DFT results

When P6422 TaSi2(0001) on R-3 MgPSe3(0001) is calculated with r²SCAN+rVV10 with HSE06 band edges (remark: this method failed a lab check: a barrier's change between two metals on one substrate), the electron barrier is 0.91 eV and the hole barrier is 2.09 eV.

When YPtGeSi (space group Cmcm, No. 63) is calculated with r2SCAN, the interband ε2 (0.5 eV) is 49, the interband ε2 (0.75 eV) is 41, the interband ε2 (1 eV) is 33, the interband ε2 (1.25 eV) is 22, the interband ε2 (1.5 eV) is 17 and the interband ε2 (2 eV) is 15.

We ran HSE06 on C18H20O2 (space group P-1, No. 2) and found that its calculated band gap is 4.58 eV.

We ran r2SCAN on Ag2Se (silver selenide) (space group Fm-3m, No. 225) and found that its nearest neighbours (Ag–Se) is 2.77 Å.